First-principles data

ordered Ga0.875Al0.125Sb in F-43m, 121Sb Mössbauer effect | r2SCAN+rVV10 | average isomer shift relative to InSb: 0.84 mm/s
La6BiSb5 in C2/m, 121Sb Mössbauer spectrum | r2SCAN+rVV10 | average isomer shift relative to InSb: 1.06 mm/s
Ge1 Pt4 Sb3 Sr2 in P-4m2, 121Sb Mössbauer effect | r²SCAN | average isomer shift relative to InSb: 1.39 mm/s
Mn2 Sb1 Sc6 in Immm, 121Sb Mössbauer effect | r²SCAN | average isomer shift relative to InSb: 1.65 mm/s
AgSb2 in P21/c, 121Sb Mössbauer spectrum | r2SCAN+rVV10 | average isomer shift relative to InSb: -1.03 mm/s